Calculated properties

| Crystal | Symmetry | Method | Zero-point energy from a machine-learned potential [meV/atom] |
|---|---|---|---|
| TiSnF6 | P1 | a learned potential, harmonic, on a structure that the potential relaxed and DFT didn't | 51.3 |